DFT results

r2SCAN+rVV10 predicts that K8AlSb4 in Fd-3m has a states at the Fermi level of 1.04 per eV per atom.

r²SCAN gives tetragonal strontium hydride chloride in P4/nmm, tetragonal a static permittivity of 8.6.

r²SCAN predicts that cubic Zn23Zr6C in Fm-3m, cubic has a shear modulus of 57.4 GPa, a Young's modulus of 148 GPa, a Poisson ratio of 0.29, a density of 7.63 g/cm³, a hydrostatic bulk modulus of 117 GPa and a universal anisotropy index of 0.88.

r2SCAN with spin–orbit coupling gives tetragonal Cu4RhNi in P4/mmm, tetragonal a magnetic anisotropy constant of 2.44 MJ/m³ and a magnetic anisotropy energy of 1.1 meV per magnetic atom.

PBEsol on HSE06 bands with spin–orbit coupling gives p-type carriers in cubic ordered Ga0.25Al0.75P in P-43m, cubic a highest phonon energy of 60 meV.

r2SCAN+rVV10 predicts that tetragonal ZnCuAgSiTe4 in I-4, tetragonal has an electron mass (in the ab plane) of 0.16 m_e and an electron mass (along c) of 0.22 m_e.

r2SCAN+rVV10 predicts that CsGd2Ag3Se5 in Cmcm has a nearest neighbours (Ag–Se) of 2.61 Å, a nearest neighbours (Gd–Se) of 2.87 Å and a nearest neighbours (Cs–Se) of 3.57 Å.

r²SCAN gives AuO2 in Pnnm a largest atomic moment of 0.43 μB, a magnetisation of 0.00 T and a lead of parallel spins over the best other order of -1.8 meV per magnetic atom.

r²SCAN predicts that La2MgTiO6 in C2/m has a distance to the next valence band of 0.01 eV.

r²SCAN predicts that rhombohedral AlZn2MgLa4 in R-3m, rhombohedral has a field gradient Vzz (Mg) of -0.19 ×10²¹ V/m², a field gradient's asymmetry (Mg) of 0.00, a quadrupole coupling size (Mg) of 0.923 MHz, a highest NQR line (Mg) of 0.277 MHz, a field gradient Vzz (Zn) of 0.19 ×10²¹ V/m² and a field gradient's asymmetry (Zn) of 0.00.

PBEsol+DMFT predicts that tetragonal ordered Hf0.5Zr0.5MoSi in I4mm, tetragonal has a largest lasting moment of a d shell in the paramagnet of 0.083 μB, a largest instantaneous moment of a d shell of 1.719 μB and a mass enhancement of the quasiparticles of 1.057.

r2SCAN shifted to the HSE06 gap with spin–orbit coupling predicts that LiPbYF6 in P-31c has a refractive index at long wavelengths of 1.58, an electronic permittivity of 2.49, a refractive index at 589 nm of 1.60, a birefringence at long wavelengths of 0.004, a birefringence at 589 nm of 0.004 and a Abbe number of 45.

r2SCAN+rVV10 predicts that amorphous tantalum aluminum hafnium oxide (Al/(Ta+Al+Hf) = 0.31, Hf/(Ta+Al+Hf) = 0.29) (remark: a learned potential made the glass; this method failed its lab check; its conductivities tend to be low) has a Allen-Feldman thermal conductivity (600 K) of 0.898 W/(m K).

DFT-LDA gives BaCuAs in P-6m2 a volume of 23.5 Å³ per atom.

SevenNet-l3i5 (machine-learned potential) predicts that tetragonal ordered Ba0.5Sr0.5HfO3 in I-42m, tetragonal has a lowest optical phonon at the zone centre (negative if imaginary) of -40.58 cm⁻¹.

r2SCAN+rVV10 gives tetragonal LaBaO2Cl in P4mm, tetragonal a mean electron mass of 0.59 electron masses.